DFT results

| Formula | Space group | Case | Functional | Result |
|---|---|---|---|---|
| PuCe₃Tl₄Se₈ | R3̄m | - | r2SCAN+rVV10 | mean atomic volume 30.7 Å³/atom |
| Sr3Ga3Ge2TaO14 | P321 | electrons | HSE06 + spin-orbit coupling | largest ratio of power factor to scattering time at room temperature 2.8 ×10¹⁰ W/(m K² s); largest ratio of power factor to scattering time at 600 K 7.5 ×10¹⁰ W/(m K² s); largest ratio of power factor to scattering time at 900 K 13 ×10¹⁰ W/(m K² s) |
| Fd-3m PrMg2(111) on P6322 CaTa4O11(11-20) | - | - | r2SCAN+rVV10 | closest atomic contact across the interface 2.04 Å; interface dipole -1.31 eV |
| Ru3Ge | P63/mmc | - | r2SCAN meta-GGA | calculated energy band gap 0.00 eV |
| ZnMnS2 | I-42d | - | r2SCAN meta-GGA | mean atomic volume 20.4 Å³/atom |
| K3MnCrO8 | R3m | - | r2SCAN meta-GGA | root-mean-square displacement of K along one axis at 0 K 0.065 Å; root-mean-square displacement of Mn along one axis at 0 K 0.047 Å; root-mean-square displacement of Cr along one axis at 0 K 0.045 Å; root-mean-square displacement of O along one axis at 0 K 0.076 Å |
| AuCl3 | P21/c | +4.5% shear strain between [001] and [010] | OFR2 | calculated energy band gap 1.21 eV |
| normal spinel Al₂MgO₄ | - | H in an interstitial position (Hᵢ) | HSE06 hybrid DFT | (+1/-1) defect level above the top of the valence band 5.09 eV; (+1/-1) defect level below the bottom of the conduction band 2.09 eV |
| TiN/GaSb(110) | - | - | r2SCAN meta-GGA | areal energy density of the interface 1.59 J/m² |
| ZnCoTeO6 | P-31c | - | r2SCAN+U | bulk modulus B 155 GPa |
| LaMg2Ga2 | P4/mmm | - | r2SCAN meta-GGA | formation energy -0.48 eV per atom |
| BaCaSe2 | P63/mmc | on the lattice of BaCaS2 | HISS | lowest optical phonon frequency at Γ (imaginary shown as negative) 65.98 cm-1 |